Computed values

Ti₄InSnC₂ (titanium indium tin carbide) [P-6m2], neutral vacant Ti site (Va_Ti) (site 1 of 2), 32-atom cell, from the pure elements by OFR2 (remark: doubtful: it includes the strain energy of another functional's geometry) -> E_form 3.99 eV
1:2 ordered perovskite barium magnesium niobium oxide, neutral vacant O site (Va_O), site 3e at 0.5 0 0, O-rich by DFT (r2SCAN) -> E_form 6.52 eV
Sc₃Pd₁₂Sb (scandium palladium antimonide) [P4/mmm], neutral C in an interstitial position (Cᵢ), 32-atom cell, from the pure elements by SG4 (remark: doubtful: it includes the strain energy of another functional's geometry) -> E_form 1.26 eV
Ru [R-3m], neutral Ru vacancy (site 2 of 2), 36-atom cell, from the pure elements by DFT-PBEsol -> E_form 2.89 eV
SnSTe [I4₁md], neutral vacant S site (Va_S), 24-atom cell, from the pure elements by hybrid DFT (HSE06) (remark: doubtful: it includes the strain energy of another functional's geometry) -> E_form 0.77 eV
Sc2Rh5ZnB2 [P4/mbm], neutral B-on-Zn antisite, 40-atom cell, from the pure elements by hybrid DFT (HSE06) (remark: doubtful: it includes the strain energy of another functional's geometry) -> E_form 1.44 eV
intermetallic Ba₄Mg₂RhCu [P-6m2], neutral Mg on the Cu site (Mg_Cu), 32-atom cell, from the pure elements by DFT (LDA) (remark: doubtful: it includes the strain energy of another functional's geometry) -> E_form 0.25 eV
Pt₂Ni₁₂Si₇ (platinum nickel silicide) [P-6], neutral vacant Si site (Va_Si) (site 1 of 3), 42-atom cell, from the pure elements by DFT (r2SCAN) -> E_form 2.95 eV
Cd3InAlO6 [R3m], neutral O vacancy (site 3 of 6), 33-atom cell, from the pure elements by DFT (r2SCAN) -> E_form 2.69 eV
Sr₂HgPBi [P2₁/m], neutral vacant Sr site (Va_Sr) (3-fold site), 30-atom cell, from the pure elements by DFT-PBEsol (remark: doubtful: it relaxed to a cell whose proportions differ from the given one's by over 8%) -> E_form 4.11 eV
InSb(P2O7)2 [Pna21], neutral In vacancy, In-rich by DFT (r2SCAN) -> E_form 12.35 eV
tricopper germanide [P6₃/mmc], neutral vacant Ge site (Va_Ge), 24-atom cell, Cu-rich by hybrid DFT (HSE06) (remark: doubtful: it includes the strain energy of another functional's geometry) -> E_form 0.74 eV
K3HfTa2O9 [P-3m1], neutral K vacancy (site 1 of 2), 45-atom cell, from the pure elements by DFT-PBEsol -> E_form 4.69 eV
ordered CaSe₀.₈Te₀.₂ [I4/m], neutral H in an interstitial position (Hᵢ), 30-atom cell, from the pure elements by hybrid DFT (HSE06) (remark: doubtful: it includes the strain energy of another functional's geometry) -> E_form 2.07 eV
intermetallic Hf₃Pd₄ [R-3], neutral O in an interstitial position (Oᵢ), 28-atom cell, Hf-rich by DFT-PBEsol -> E_form -3.17 eV
HfAsSe [Immm], neutral vacant Hf site (Va_Hf), Hf-rich by r²SCAN+rVV10 -> E_form 6.14 eV